compound; symmetry; case; theory; remark; result
HgMg5O6; P-6m2; -; mBJ; -; "absorption edge at α = 10 μm⁻¹ 6.191 eV; reflectance R at λ = 589 nm 5.638 %; refractive index at 589 nm 1.611; k at 589 nm 0.107; refractive index at 193 nm 1.804; k at 193 nm 0.208"
Cd2Rb2SeS2; C2/m; -; r2SCAN+rVV10 shifted to the HSE06 gap; -; "calculated offset of the absorption onset above the band gap 0.37 eV; photon energy hν at the 10 per micron onset of direct absorption 3.45 eV; linear absorption coefficient (direct transitions, 589 nm) 0.96 per μm; ideal solar cell efficiency for a 0.5 μm thick absorber with direct absorption only 18.0 %"
HfNbCu2Si4; P4mm; -; DFT (r2SCAN); -; (ρλ)_max (worst transport axis) 101 ×10⁻¹⁶ Ω m²
Zn3Rh3Mn; R-3m; -; DFT (r2SCAN); -; DOS at E_F 0.35 per eV per atom
VNi7Sb2As2; I4/mmm; -; DFT (r2SCAN); -; site-resolved magnetic moment (V) 0.60 μB
Freon 13; Cmc21; at 6 GPa; DFT (LDA); -; calculated min. direct gap 6.549 eV
VBeCsSe3; Cmcm; -; hybrid DFT (HSE06); -; calculated E_gap 1.25 eV
Os2HoSi2; I4/mmm; -; DFT (r2SCAN); -; "electric field gradient (EFG) V_zz at silicon nuclei 1.48 ×10²¹ V/m²; η_Q(Si) 0.00"
Sc2InTlO4; Cm; -; hybrid DFT (HSE06); -; ΔE_mix vs. Ima2 TlScO2 and Ima2 InScO2 -6.479 meV per atom
HfTiGe; I4/mmm; -; DFT (r2SCAN); -; formation energy -0.74 eV per atom
CoFe3P4O16; Pm; -; r2SCAN+U; -; bulk modulus B_0 61 GPa
silver aluminum ditelluride; Pmn21; -; DFT (r2SCAN); -; wavenumber of the lowest-lying optical phonon at the Brillouin zone centre (negative if imaginary) 21.77 cm-1
CrNiRh6; P4/mmm; -; DFT (r2SCAN); -; "free-carrier plasma frequency 6.60 eV; √⟨v_F²⟩ 4.94 ×10⁵ m/s; interconnect figure of merit ρλ 5.90 ×10⁻¹⁶ Ω m²; min. plasma freq. 6.40 eV; largest principal plasma frequency 6.70 eV; ρλ product along the best axis 5.82 ×10⁻¹⁶ Ω m²"
Zr2Be2Tl; Cmmm; -; DFT (r2SCAN); -; "free-carrier plasma frequency 3.37 eV; √⟨v_F²⟩ 3.99 ×10⁵ m/s; interconnect figure of merit ρλ 18.6 ×10⁻¹⁶ Ω m²; min. plasma freq. 2.50 eV; largest principal plasma frequency 4.15 eV; ρλ product along the best axis 13.6 ×10⁻¹⁶ Ω m²"
Ir3HfSc2; P4/mmm; -; DFT (r2SCAN); -; "ħω_p (intraband, unscreened) 5.15 eV; lowest of the three principal unscreened plasma energies 3.18 eV; energy of the lowest plasmon mode 13.44 eV; −ε_1/ε_2 at 633 nm 0.28; solar absorptance α_s (opaque) 41 %; T_lum (film thickness 10 nm) 34 %"
InGd3O6; R-3; -; Boltzmann equation in r2SCAN; -; "Wigner coherence term as a fraction of the total lattice thermal conductivity at 300 K (r2SCAN, Boltzmann transport) 4.00 %; mean ratio of phonon line width to phonon frequency at 300 K (DFT-BTE, r2SCAN) 1.70 %"
ZnCd2F6; P-3m1; -; DFT (LDA); -; "average electronic part of the relative permittivity 3.243; static refractive index n(0) averaged over directions 1.801; extraordinary minus ordinary refractive index 0.043"
Rb2CdO2; Ibam; -; r2SCAN+D3(BJ); doubtful; orientationally averaged effective hole mass (harmonic average) 3.046 m_0
tetragonal germanium dioxide (100) covered by rhombohedral AgScO2 (01-12); -; -; r2SCAN+rVV10 with HSE06 band edges; -; "valence band step from GeO2 to AgScO2 2.40 eV; conduction band step from GeO2 to AgScO2 2.17 eV"
C2H6Mg; P21/c; -; MS1; -; orientationally averaged effective hole mass (harmonic average) 2.732 m_0
AuRhLa2; R3m; -; DFT (PBEsol); -; "wavenumber of the lowest-lying optical phonon at the Brillouin zone centre (negative if imaginary) 67.82 cm-1; phonon-limited in-plane resistivity ρ_ab at 300 K 56.23 μΩ cm; 300 K lattice-scattering resistivity along c 67.75 μΩ cm; electron-phonon coupling constant λ 0.417; conduction-electron mean free path at 300 K 4.920 nm"
NH4In(C2O4)2·2H2O; P6222; -; hybrid DFT (HSE06); -; "ε_inf 2.25; refraction index 1.50; n_max − n_min 0.039; electronic zero-frequency reflectivity R(0) 0.040; high-frequency polarizability α_∞ 18.5 Å³ per formula unit"
stannous phosphite; Cc; electron carriers; HSE06 + spin-orbit coupling; -; "Seebeck coefficient α for a doping density of 1e+18/cm³ at 300 K -655 μV/K; Seebeck coefficient α for a doping density of 1e+19/cm³ at 300 K -458 μV/K; Seebeck coefficient α for a doping density of 1e+20/cm³ at 300 K -267 μV/K; Seebeck coefficient α for a doping density of 1e+21/cm³ at 300 K -109 μV/K"
NiMn15O32; R-3m; -; r2SCAN+U shifted to the HSE06 gap; -; "photon energy hν at the 1 per micron onset of direct absorption 3.17 eV; calculated offset of the absorption onset above the band gap 0.17 eV; photon energy hν at the 10 per micron onset of direct absorption 3.75 eV; linear absorption coefficient (direct transitions, 589 nm) 0.00 per μm; ideal solar cell efficiency for a 0.5 μm thick absorber with direct absorption only 2.8 %"